Calculations on half-Heusler TaRuSb with LDA yield a unit-cell volume of 224.8 Å³ and a number of formula units Z of 4. With PET-OMat-S (machine-learned potential), we obtain for AuCu2S2 (space group I4/mmm) a unit-cell volume (Z = 2) of 176.5 Å³ and a volume per atom of 17.65 Å³. With PBE+U, we obtain for MnTa2O7 (space group Cm) a unit-cell volume (Z = 6) of 802.2 Å³ and a volume per atom of 13.37 Å³. With r²SCAN, we obtain for InAu2Bi (space group P-1) a unit-cell volume (Z = 2) of 192.5 Å³ and a volume per atom of 24.07 Å³. Calculations on AgAlTe2 (space group P-3m1) with PET-OMat-S (machine-learned potential) yield a unit-cell volume (Z = 1) of 101.8 Å³ and a volume per atom of 25.45 Å³. Calculations on AgLiCdSiS4 (space group I-4) with MACE-MPA-0 (machine-learned potential) yield a unit-cell volume (16 atoms) of 352.1 Å³. Calculations on Zr6IrGa2 (space group P-62m) with r²SCAN yield a unit-cell volume (9 atoms) of 184.5 Å³. Calculations on Zr4SeS (space group C2/m) with PET-OMAD-S (machine-learned potential) yield a unit-cell volume (24 atoms) of 489.8 Å³.